r2SCAN meta-GGA gives the (101) surface plane of tetragonal Ba₂TaO₄ [I4/mmm] (terminated by Ba over O) a work function of 2.19 eV.
r2SCAN meta-GGA gives the (001) surface plane of tetragonal BaAgSn₃ [I4mm] (terminated by half a plane of Ba over Ag) a work function of 1.55 eV.
BEEF-vdW gives the (100) surface of Pd2Cu2InSn [I4mm] (3.8 Å film) a work function of 4.65 eV.
r2SCAN meta-GGA predicts that the (001) surface plane of D0c Pt₃Al (terminated by PtAl over 2 Pt) has a work function of 4.96 eV.